Calculated properties

KNaSO4 (space group P3m1), holes
functional: r²SCAN with spin–orbit coupling
remark: The holes are so heavy that they may hop rather than move in bands, which the calculation assumes
largest ratio of power factor to scattering time at 300 K: 18 ×10¹⁰ W/(m K² s)
largest ratio of power factor to scattering time at 600 K: 18 ×10¹⁰ W/(m K² s)
largest ratio of power factor to scattering time at 900 K: 17 ×10¹⁰ W/(m K² s)

La3Mg2Sb3O14 (space group R-3m), electrons
functional: r²SCAN with spin–orbit coupling
largest ratio of power factor to scattering time at 300 K: 2.7 ×10¹⁰ W/(m K² s)
largest ratio of power factor to scattering time at 600 K: 7.3 ×10¹⁰ W/(m K² s)
largest ratio of power factor to scattering time at 900 K: 13 ×10¹⁰ W/(m K² s)

LaMoN3 (space group C2/c), holes
functional: r²SCAN with spin–orbit coupling
largest ratio of power factor to scattering time at 300 K: 16 ×10¹⁰ W/(m K² s)
largest ratio of power factor to scattering time at 600 K: 26 ×10¹⁰ W/(m K² s)
largest ratio of power factor to scattering time at 900 K: 28 ×10¹⁰ W/(m K² s)

Tl2PbZrSe4 (space group C2/c), free carriers (electrons)
functional: r²SCAN with spin–orbit coupling
remark: The undoped crystal's own electrons and holes change the coefficient by 10 μV/K or more up to 10¹⁸ per cm³ at 900 K, and the second set's often at heavier doping and lower temperature too. Those values hang on the gap, and on giving electrons and holes the same relaxation time. r2SCAN usually makes a gap too narrow. HSE06 gives these bands a gap of 0.82 eV
maximum power factor divided by relaxation time at 300 K with a Seebeck coefficient magnitude of at least 100 μV/K: 2.7 ×10¹⁰ W/(m K² s)

K2(HCO3)F·H2O (space group P21/m), free carriers (electrons)
functional: r²SCAN with spin–orbit coupling
largest ratio of power factor to scattering time at 300 K: 3.3 ×10¹⁰ W/(m K² s)
largest ratio of power factor to scattering time at 600 K: 9.1 ×10¹⁰ W/(m K² s)
largest ratio of power factor to scattering time at 900 K: 17 ×10¹⁰ W/(m K² s)

anti-K2NiF4-type Ca4Bi2O, holes
functional: HSE06 with spin–orbit coupling
largest ratio of power factor to scattering time at 300 K: 4.1 ×10¹⁰ W/(m K² s)
largest ratio of power factor to scattering time at 600 K: 11 ×10¹⁰ W/(m K² s)
largest ratio of power factor to scattering time at 900 K: 19 ×10¹⁰ W/(m K² s)

Ca3(BH4)3(BO3) (space group Cmc21), free carriers (electrons)
functional: r²SCAN with spin–orbit coupling
largest ratio of power factor to scattering time at 300 K: 4.0 ×10¹⁰ W/(m K² s)
largest ratio of power factor to scattering time at 600 K: 11 ×10¹⁰ W/(m K² s)
largest ratio of power factor to scattering time at 900 K: 18 ×10¹⁰ W/(m K² s)

CsSrF3 (space group Pm-3m), free carriers (electrons)
functional: HSE06 with spin–orbit coupling
largest ratio of power factor to scattering time at 300 K: 2.8 ×10¹⁰ W/(m K² s)
largest ratio of power factor to scattering time at 600 K: 7.9 ×10¹⁰ W/(m K² s)
largest ratio of power factor to scattering time at 900 K: 14 ×10¹⁰ W/(m K² s)

orthorhombic perovskite BaTiO3, free carriers (electrons)
functional: HSE06 with spin–orbit coupling
maximum power factor divided by relaxation time at 300 K with a Seebeck coefficient magnitude of at least 100 μV/K: 11 ×10¹⁰ W/(m K² s)

LiRh2Si2 (space group P4/mbm), free carriers (electrons)
functional: HSE06 with spin–orbit coupling
largest ratio of power factor to scattering time at 600 K: 0.00083 ×10¹⁰ W/(m K² s)
largest ratio of power factor to scattering time at 900 K: 0.0028 ×10¹⁰ W/(m K² s)

Al4CON2 (space group I-42m), holes
functional: HSE06 with spin–orbit coupling
largest ratio of power factor to scattering time at 300 K: 13 ×10¹⁰ W/(m K² s)
largest ratio of power factor to scattering time at 600 K: 34 ×10¹⁰ W/(m K² s)
largest ratio of power factor to scattering time at 900 K: 54 ×10¹⁰ W/(m K² s)

HgCd2Te3 (space group Cc), free carriers (electrons)
functional: r²SCAN with spin–orbit coupling
remark: The undoped crystal's own electrons and holes change the coefficient by 10 μV/K or more up to 10¹⁸ per cm³ at 900 K, and the second set's often at heavier doping and lower temperature too. Those values hang on the gap, and on giving electrons and holes the same relaxation time. r2SCAN usually makes a gap too narrow. HSE06 gives these bands a gap of 0.72 eV
largest ratio of power factor to scattering time at 300 K: 0.78 ×10¹⁰ W/(m K² s)
largest ratio of power factor to scattering time at 600 K: 2.2 ×10¹⁰ W/(m K² s)
largest ratio of power factor to scattering time at 900 K: 4.2 ×10¹⁰ W/(m K² s)

2H-GaSb, holes
functional: r²SCAN with spin–orbit coupling
remark: The undoped crystal's own electrons and holes change the coefficient by 10 μV/K or more up to 10¹⁹ per cm³ at 600 K and up to 10¹⁹ at 900 K, and the second set's often at heavier doping and lower temperature too. Those values, of which some even have their sign reversed, hang on the gap, and on giving electrons and holes the same relaxation time. r2SCAN usually makes a gap too narrow. HSE06 gives these bands a gap of 0.50 eV
largest ratio of power factor to scattering time at 300 K: 2.8 ×10¹⁰ W/(m K² s)
largest ratio of power factor to scattering time at 600 K: 9.1 ×10¹⁰ W/(m K² s)
largest ratio of power factor to scattering time at 900 K: 17 ×10¹⁰ W/(m K² s)

CsNaTe (space group P4/nmm), holes
functional: r²SCAN with spin–orbit coupling
largest ratio of power factor to scattering time at 300 K: 3.8 ×10¹⁰ W/(m K² s)
largest ratio of power factor to scattering time at 600 K: 8.9 ×10¹⁰ W/(m K² s)
largest ratio of power factor to scattering time at 900 K: 16 ×10¹⁰ W/(m K² s)

La3SnO6 (space group R-3), free carriers (electrons)
functional: r²SCAN with spin–orbit coupling
largest ratio of power factor to scattering time at 300 K: 7.7 ×10¹⁰ W/(m K² s)
largest ratio of power factor to scattering time at 600 K: 5.5 ×10¹⁰ W/(m K² s)
largest ratio of power factor to scattering time at 900 K: 4.1 ×10¹⁰ W/(m K² s)

CuInS2 (space group Pna21), holes
functional: HSE06 with spin–orbit coupling
maximum power factor divided by relaxation time at 300 K with a Seebeck coefficient magnitude of at least 100 μV/K: 9.7 ×10¹⁰ W/(m K² s)

Al4(P2S6)3 (space group C2), free carriers (electrons)
functional: r²SCAN with spin–orbit coupling
largest ratio of power factor to scattering time at 300 K: 12 ×10¹⁰ W/(m K² s)
largest ratio of power factor to scattering time at 600 K: 29 ×10¹⁰ W/(m K² s)
largest ratio of power factor to scattering time at 900 K: 42 ×10¹⁰ W/(m K² s)

BaSi4O9 (space group P-6c2), free carriers (electrons)
functional: HSE06 with spin–orbit coupling
maximum power factor divided by relaxation time at 600 K with a Seebeck coefficient magnitude of at least 100 μV/K: 9.1 ×10¹⁰ W/(m K² s)
maximum power factor divided by relaxation time at 900 K with a Seebeck coefficient magnitude of at least 100 μV/K: 19 ×10¹⁰ W/(m K² s)

CdBeS2 (space group I-42d), free carriers (electrons)
functional: HSE06 with spin–orbit coupling
largest ratio of power factor to scattering time at 300 K: 2.1 ×10¹⁰ W/(m K² s)
largest ratio of power factor to scattering time at 600 K: 5.9 ×10¹⁰ W/(m K² s)
largest ratio of power factor to scattering time at 900 K: 13 ×10¹⁰ W/(m K² s)

CuInP2Se6 (space group P-31c), free carriers (electrons)
functional: r²SCAN with spin–orbit coupling
remark: The undoped crystal's own electrons and holes change the coefficient by 10 μV/K or more up to 10¹⁸ per cm³ at 600 K and up to 10¹⁹ at 900 K, and the second set's often at heavier doping and lower temperature too. Those values hang on the gap, and on giving electrons and holes the same relaxation time. r2SCAN usually makes a gap too narrow
largest ratio of power factor to scattering time at 300 K: 4.0 ×10¹⁰ W/(m K² s)
largest ratio of power factor to scattering time at 600 K: 13 ×10¹⁰ W/(m K² s)
largest ratio of power factor to scattering time at 900 K: 23 ×10¹⁰ W/(m K² s)

Hf2RuPdSb2 (space group I-42d), free carriers (electrons)
functional: r²SCAN with spin–orbit coupling
remark: The undoped crystal's own electrons and holes change the coefficient by 10 μV/K or more up to 10¹⁹ per cm³ at 900 K, and the second set's often at heavier doping and lower temperature too. Those values hang on the gap, and on giving electrons and holes the same relaxation time. HSE06 gives these bands a gap of 1.12 eV
largest ratio of power factor to scattering time at 300 K: 6.8 ×10¹⁰ W/(m K² s)
largest ratio of power factor to scattering time at 600 K: 19 ×10¹⁰ W/(m K² s)
largest ratio of power factor to scattering time at 900 K: 33 ×10¹⁰ W/(m K² s)

(NH4)2SrFe(CN)6 (space group P21/c), holes
functional: HSE06 with spin–orbit coupling
remark: The holes are so heavy that they may hop rather than move in bands, which the calculation assumes
largest ratio of power factor to scattering time at 300 K: 3.9 ×10¹⁰ W/(m K² s)
largest ratio of power factor to scattering time at 600 K: 4.3 ×10¹⁰ W/(m K² s)
largest ratio of power factor to scattering time at 900 K: 3.9 ×10¹⁰ W/(m K² s)

ScAlCO (space group R-3m), holes
functional: HSE06 with spin–orbit coupling
largest ratio of power factor to scattering time at 300 K: 12 ×10¹⁰ W/(m K² s)
largest ratio of power factor to scattering time at 600 K: 23 ×10¹⁰ W/(m K² s)
largest ratio of power factor to scattering time at 900 K: 33 ×10¹⁰ W/(m K² s)

rutile-type ZnF2, free carriers (electrons)
functional: r²SCAN with spin–orbit coupling
largest ratio of power factor to scattering time at 300 K: 2.8 ×10¹⁰ W/(m K² s)
largest ratio of power factor to scattering time at 600 K: 7.9 ×10¹⁰ W/(m K² s)
largest ratio of power factor to scattering time at 900 K: 14 ×10¹⁰ W/(m K² s)